DFT results

La3Ni2B2N3 (space group #139); DFT-r2SCAN; axial strain εa (%) at a volume strain of 1%: 0.35; axial strain εc (%) at a volume strain of 1%: 0.30
Cu2InAlSeS3 (space group #1); DFT-r2SCAN; axial strain εa (%) at a volume strain of 1%: 0.35; percent change in lattice parameter b per 1% change in volume: 0.34; axial strain εc (%) at a volume strain of 1%: 0.31